{"formula": "TiNdO3", "sg": "Pnma, no. 62", "xc": "r²SCAN+U", "Nd-projected mean phonon frequency [1/cm]": 132, "Ti-projected mean phonon frequency [1/cm]": 303, "O-projected mean phonon frequency [1/cm]": 389}
{"formula": "Zr8C4O", "sg": "P-4m2, no. 115", "xc": "r2SCAN meta-GGA", "Zr-projected mean phonon frequency [1/cm]": 181, "C-projected mean phonon frequency [1/cm]": 516, "O-projected mean phonon frequency [1/cm]": 346}
{"formula": "NiScGe", "sg": "Pnma, no. 62", "xc": "r2SCAN meta-GGA", "Sc-projected mean phonon frequency [1/cm]": 201, "Ni-projected mean phonon frequency [1/cm]": 170, "Ge-projected mean phonon frequency [1/cm]": 182}
{"formula": "Na4Ga3Si3O12Br", "sg": "P-43n", "xc": "r2SCAN meta-GGA", "Na-projected mean phonon frequency [1/cm]": 188, "Ga-projected mean phonon frequency [1/cm]": 259, "Si-projected mean phonon frequency [1/cm]": 595, "O-projected mean phonon frequency [1/cm]": 501, "Br-projected mean phonon frequency [1/cm]": 77}
{"formula": "Ni2BiBP2O10", "sg": "P2_1/m, no. 11", "xc": "r²SCAN+U", "Bi-projected mean phonon frequency [1/cm]": 106, "Ni-projected mean phonon frequency [1/cm]": 203, "B-projected mean phonon frequency [1/cm]": 824, "P-projected mean phonon frequency [1/cm]": 650, "O-projected mean phonon frequency [1/cm]": 530}
{"formula": "RuRh2MgO6", "sg": "R3, no. 146", "xc": "r2SCAN meta-GGA", "average phonon frequency [1/cm]": 391, "first-moment Debye temperature [K]": 751, "widest phononic band gap [1/cm]": 31, "zero-point energy [meV per atom]": 72.8, "gravimetric heat capacity at constant volume (298 K) [kJ/(kg K)]": 0.429}
{"formula": "CoHfAs", "sg": "Pnma, no. 62", "xc": "r2SCAN meta-GGA", "Hf-projected mean phonon frequency [1/cm]": 129, "Co-projected mean phonon frequency [1/cm]": 193, "As-projected mean phonon frequency [1/cm]": 220}
{"formula": "Mn2Tl2O7", "sg": "Fd-3m, no. 227", "xc": "r²SCAN+U", "average phonon frequency [1/cm]": 350, "first-moment Debye temperature [K]": 671, "widest phononic band gap [1/cm]": 0, "zero-point energy [meV per atom]": 65.0, "gravimetric heat capacity at constant volume (298 K) [kJ/(kg K)]": 0.335}
{"formula": "GaInN2", "sg": "I-42d, no. 122", "xc": "r2SCAN meta-GGA", "In-projected mean phonon frequency [1/cm]": 164, "Ga-projected mean phonon frequency [1/cm]": 232, "N-projected mean phonon frequency [1/cm]": 552}
{"formula": "Mg2MnAsO6", "sg": "P1", "xc": "r²SCAN+U", "Mg-projected mean phonon frequency [1/cm]": 339, "Mn-projected mean phonon frequency [1/cm]": 277, "As-projected mean phonon frequency [1/cm]": 302, "O-projected mean phonon frequency [1/cm]": 473}
{"formula": "Ba3Mn2V4O14F2", "sg": "C2/m", "xc": "r²SCAN+U", "Ba-projected mean phonon frequency [1/cm]": 96, "Mn-projected mean phonon frequency [1/cm]": 184, "V-projected mean phonon frequency [1/cm]": 414, "O-projected mean phonon frequency [1/cm]": 422, "F-projected mean phonon frequency [1/cm]": 250}
{"formula": "RhSiTe3", "sg": "R-3, no. 148", "xc": "r²SCAN+rVV10", "Rh-projected mean phonon frequency [1/cm]": 171, "Si-projected mean phonon frequency [1/cm]": 330, "Te-projected mean phonon frequency [1/cm]": 120}